With r²SCAN+U, we obtain for LiNbO3-type MgTiO3 [R3c] a total spin moment of 0.00 μB per formula unit.

With hybrid DFT (HSE06), we obtain for CuLaO3 [#221] a net moment per formula unit of 0.00 μB.

Calculations on Sb2Se7Si [#157] with r²SCAN+rVV10 yield a net moment per formula unit of 0.00 μB.

Calculations on SiTe2Ti6 [#189] with DFT (r2SCAN) yield a net magnetic moment of 2.42 μB per formula unit.

Calculations on GeSeTe [#9] with r²SCAN+rVV10 yield a total spin moment of 0.00 μB/formula unit.

Calculations on ErKO3Zn [#63] with DFT (r2SCAN) (remark: 4f moments left out) yield a magnetic moment of 0.00 μB/formula unit.

Calculations on Sb3AsO6 [R-3m] with r²SCAN+D4 yield a total magnetic moment of 0.00 μB per formula unit.

Calculations on K3LuO7Si2 [#194] with DFT (r2SCAN) yield a net moment per formula unit of 0.00 μB.